Calculated properties

Al2I8Pb (P2/c); r2SCAN+rVV10; conventional cell volume: 933.9 Å³; number of atoms in the cell: 22
Al2WZn (I-4m2); rMS-RPBEl; conventional cell volume (8 atoms): 117.1 Å³
Cu4In2Ni5Sb (P3m1); PBEsol; cell volume (Z = 1): 157.0 Å³
HfSe8Si2Zr (I-4); PBEsol; cell volume V: 516.8 Å³; number of formula units Z: 2
C3NTi4 (P4/mmm); PBEsol; cell volume (8 atoms): 77.86 Å³
MoTcW2 (Fm-3m); r²SCAN; conventional cell volume (Z = 4): 246.7 Å³
F4HgMn (I4/mcm); PBE+U; cell volume (Z = 4): 328.8 Å³
F6LiNiRb2 (Fm-3m); r²SCAN; cell volume (40 atoms): 528.6 Å³; volume per atom: 13.21 Å³
Au2CuSn3 (R-3c); PET-MAD-S 1.6 (machine-learned potential); unit cell volume (hexagonal axes): 778.7 Å³; number of atoms in the cell: 36
Ti3MoN4 (P-6m2); PET-OMAD-S (machine-learned potential); cell volume V (8 atoms): 75.87 Å³
AlAs2Ga3P2 (Fmm2); r²SCAN; unit cell volume: 688.7 Å³; number of atoms in the cell: 32
BMo2Ru6 (Fm-3m); r²SCAN; unit cell volume: 478.8 Å³; number of formula units Z: 4